Simulation summary

With r2SCAN with spin–orbit coupling, we obtain for rock-salt SrPo an undoped Seebeck coefficient at 600 K of -129 μV K⁻¹ and an undoped Seebeck coefficient at 900 K of -124 μV K⁻¹.
With r2SCAN with spin–orbit coupling, we obtain for monoclinic Cu2 Se2 Te1 Zr1 (space group C2/m, monoclinic) (remark: The undoped crystal's own electrons and holes change the coefficient by 10 μV/K or more up to 10¹⁸ per cm³ at 300 K, up to 10¹⁹ at 600 K and up to 10²⁰ at 900 K, and the second set's often at heavier doping and lower temperature too. Those values hang on the gap, and on giving electrons and holes the same relaxation time. r2SCAN usually makes a gap too narrow. HSE06 gives these bands a gap of 0.57 eV) an undoped Seebeck coefficient along the best-conducting direction at 300 K of 210 μV K⁻¹, an undoped Seebeck coefficient along the best-conducting direction at 600 K of 121 μV K⁻¹, an undoped Seebeck coefficient along the best-conducting direction at 900 K of 81 μV K⁻¹, an intrinsic Seebeck coefficient along the second most conductive axis at 300 K of 291 μV K⁻¹, an intrinsic Seebeck coefficient along the second most conductive axis at 600 K of 195 μV K⁻¹ and an intrinsic Seebeck coefficient along the second most conductive axis at 900 K of 172 μV K⁻¹.
Calculations on monoclinic InSe (space group C2/m, monoclinic) with r2SCAN with spin–orbit coupling yield an undoped Seebeck coefficient along the best-conducting direction at 600 K of -192 μV K⁻¹, an undoped Seebeck coefficient along the best-conducting direction at 900 K of -183 μV K⁻¹, an intrinsic Seebeck coefficient along the second most conductive axis at 600 K of -116 μV K⁻¹, an intrinsic Seebeck coefficient along the second most conductive axis at 900 K of -115 μV K⁻¹, a Seebeck coefficient S of the undoped material at 600 K along the principal axis of lowest conductivity of -276 μV K⁻¹ and a Seebeck coefficient S of the undoped material at 900 K along the principal axis of lowest conductivity of -285 μV K⁻¹.
With HSE06 with spin–orbit coupling, we obtain for Ca2CuZn2P3 (space group P63/mmc) a thermoelectric power of the undoped crystal parallel to the a axis at 600 K of 243 μV K⁻¹ and a thermoelectric power of the undoped crystal parallel to the a axis at 900 K of 159 μV K⁻¹.
Calculations on ScHCl (space group R-3m) with HSE06 with spin–orbit coupling yield a thermoelectric power of the undoped crystal parallel to the a axis at 300 K of -29 μV K⁻¹, a thermoelectric power of the undoped crystal parallel to the a axis at 600 K of -33 μV K⁻¹ and a thermoelectric power of the undoped crystal parallel to the a axis at 900 K of -32 μV K⁻¹.
With r2SCAN with spin–orbit coupling, we obtain for tetragonal Hg4 S1 Se2 Te1 (space group I-42m, tetragonal) (remark: The undoped crystal's own electrons and holes change the coefficient by 10 μV/K or more up to 10¹⁹ per cm³ at 300 K, up to 10²⁰ at 600 K and up to 10²⁰ at 900 K, and the second set's often at heavier doping and lower temperature too. Those values, of which some even have their sign reversed, hang on the gap, and on giving electrons and holes the same relaxation time. r2SCAN usually makes a gap too narrow. HSE06 gives these bands a gap of 0.03 eV) a thermoelectric power of the undoped crystal parallel to the a axis at 300 K of -62 μV K⁻¹, a thermoelectric power of the undoped crystal parallel to the a axis at 600 K of -53 μV K⁻¹, a thermoelectric power of the undoped crystal parallel to the a axis at 900 K of -45 μV K⁻¹, a S_c (undoped, 300 K) of -66 μV K⁻¹, a S_c (undoped, 600 K) of -54 μV K⁻¹ and a S_c (undoped, 900 K) of -44 μV K⁻¹.
Calculations on triclinic Fe1 P3 (space group P-1, triclinic) with r2SCAN with spin–orbit coupling (remark: The undoped crystal's own electrons and holes change the coefficient by 10 μV/K or more up to 10¹⁸ per cm³ at 600 K and up to 10¹⁹ at 900 K, and the second set's often at heavier doping and lower temperature too. Those values, of which some even have their sign reversed, hang on the gap, and on giving electrons and holes the same relaxation time. r2SCAN usually makes a gap too narrow) yield an undoped Seebeck coefficient along the best-conducting direction at 600 K of -99 μV K⁻¹, an undoped Seebeck coefficient along the best-conducting direction at 900 K of -94 μV K⁻¹, an intrinsic Seebeck coefficient along the second most conductive axis at 600 K of -383 μV K⁻¹, an intrinsic Seebeck coefficient along the second most conductive axis at 900 K of -221 μV K⁻¹, a Seebeck coefficient S of the undoped material at 600 K along the principal axis of lowest conductivity of -271 μV K⁻¹ and a Seebeck coefficient S of the undoped material at 900 K along the principal axis of lowest conductivity of -61 μV K⁻¹.
Calculations on tetragonal Ba1 Se3 (space group P-421m, tetragonal) with HSE06 with spin–orbit coupling yield an undoped Seebeck coefficient at 900 K of -600 μV K⁻¹.